Calculated properties

C12H14Cl2O4 (C2/c) / r2SCAN+SOC / r2SCAN+SOC band gap 1.60 eV
BCuS2 (I-42d), p-type carriers / r2SCAN+SOC / S (300 K, doping 1e+18 cm⁻³) 523 uV/K / S (300 K, doping 1e+19 cm⁻³) 332 uV/K / S (300 K, doping 1e+20 cm⁻³) 184 uV/K / S (300 K, doping 1e+21 cm⁻³) 112 uV/K
LaPuRb2Se4 (P2/m) / r2SCAN+rVV10 / net magnetization 0.62 Bohr magnetons per atom
B3LaMgO7 (Cmme), (110)-oriented surface, half a plane of BO termination above O / r²SCAN / surface energy γ 1.33 J m-2
Au(111)–HfN(110) interface / r2SCAN+rVV10 / work of separation (WoS) 3.16 J m-2 / metal–substrate work of adhesion Wa (not exceeding 2σ_metal) 2.45 J m-2 / equilibrium contact angle 0 ° / interfacial spacing d 2.32 Å
AlCu5Pd2 (Pbam) / r²SCAN / ΔEf -0.28 eV per atom
Cs2S2Sn (P21/c) / r2SCAN+rVV10 / energy above the hull (EAH) 75 meV/atom / cohesive energy of the solid 3.34 eV per atom / crystallographic density Dx 4.04 g/cc / energy of formation including the spin-orbit interaction -1.107 eV per atom
TaTe (P-6m2) / r2SCAN+SOC / electronic density of states near the Fermi level (within about 0.4 eV) 0.663 states/eV per atom
Bi3MnS6 (P21/m) / r²SCAN / crystallographic density Dx 5.87 g/cc
ScOF (Pmmn) / TASK (remark: doubtful) / me* 1.95 m₀
AlSe (P63/mmc), 300 K / r2SCAN+rVV10 / 100 × F_cubic/F_harmonic at classical thermal displacements 17 / percentage of the inverse lifetime of heat-carrying phonons due to four-phonon collisions 12 / percentage contribution of tunneling to thermal conductivity 0.00
Se2V (P63/mmc), atomically thin sheet, layer count 1 / rVV10 / energy of cleavage 0.50 J m-2